Calculated properties

| crystal | symmetry | method | remark | result |
|---|---|---|---|---|
| Mg₂Be₄PN₃ | No. 8 | PET-OMAD-S (machine-learned potential) | - | cell volume 190.3 Å³; number of formula units Z 2; volume per atom 9.513 Å³ |
| barium calcium ruthenium oxide BaCaRu₂O₆ | No. 225 | PW91 | - | cell volume 502.5 Å³; number of formula units Z 4; volume per atom 12.56 Å³ |
| KPb₂Cl₅ (potassium lead chloride) | No. 14 | r2SCAN+D3 | it relaxed far from the starting structure | cell volume 866.9 Å³; number of atoms in the cell 32 |
| WCo₃ intermetallic | No. 187 | OFR2 | - | cell volume 47.86 Å³; number of atoms in the cell 4 |
| LaSb | P4/mmm | OFR2 | - | cell volume 60.26 Å³; number of formula units Z 1; volume per atom 30.13 Å³ |
| titanium tin selenide TiSn₂Se₆ | No. 162 | DFT-LDA | doubtful: it relaxed to a cell whose proportions differ from the given one's by over 8% | cell volume 209.6 Å³; number of atoms in the cell 9 |
| barium copper antimonide BaCuSb | No. 194 | r2SCAN+rVV10 | - | cell volume (6 atoms) 172.2 Å³ |
| CuIn2Sn2 | C2/c | DFT (PBEsol) | - | cell volume (Z = 4) 457.3 Å³ |
| NbPd6Ag | P4/mmm | r2SCAN meta-GGA | - | cell volume (Z = 1) 123.0 Å³; volume per atom 15.38 Å³ |
| KPt4Ge2 | I41/amd | r2SCAN meta-GGA | - | cell volume 511.6 Å³; number of formula units Z 4 |
| TaPt₂Se₅Te | No. 8 | r2SCAN+D3(BJ)-ATM | - | cell volume (Z = 2) 410.9 Å³; volume per atom 22.83 Å³ |
| BaMg2Hg9 | I41/amd | r2SCAN meta-GGA | - | cell volume 1181 Å³; number of atoms in the cell 48 |
| Ga₃AlBSb₅ | No. 44 | DFT-LDA | - | cell volume 511.8 Å³; number of formula units Z 2 |
| zirconium tantalum silicide Zr₂Ta₃Si₄ | No. 14 | r2SCAN meta-GGA | - | cell volume 297.0 Å³; number of atoms in the cell 18 |
| TiTa3Si2 | Fmm2 | BEEF-vdW | - | cell volume (24 atoms) 384.3 Å³; volume per atom 16.01 Å³ |
| Cd₂BiSbAs₂O₁₀ | No. 1 | MACE-MPA-0 (machine-learned potential) | - | cell volume 245.7 Å³; number of formula units Z 1 |
| lithium beryllium hydride Li₂Be₅H₁₂ | No. 5 | DFT (PBE) | - | cell volume (Z = 2) 319.6 Å³ |
| CePt2Si | Cmcm | r2SCAN meta-GGA | - | cell volume (Z = 4) 312.0 Å³ |
| HfTiCuGa2Al3 | Pmm2 | DFT (PBEsol) | - | cell volume 122.3 Å³; number of atoms in the cell 8 |
| Zn₃Hg₃S₄Te₂ | No. 156 | SOGGA | - | cell volume 295.8 Å³; number of formula units Z 1 |
| PbBe(OH)₄ | No. 4 | r2SCAN+rVV10 | - | cell volume (Z = 2) 179.0 Å³; volume per atom 8.950 Å³ |
| Li₄BrCl₃ | No. 221 | DFT (PBE) | - | cell volume 144.7 Å³; number of formula units Z 1 |
| AgBiSe₂ (silver bismuth diselenide) | No. 166 | DFT (PBE) | - | cell volume (hexagonal axes) 401.3 Å³; number of atoms in the cell 12 |
| In₃Ga₃N₅As | No. 156 | PET-OMat-S (machine-learned potential) | - | cell volume (12 atoms) 188.7 Å³; volume per atom 15.73 Å³ |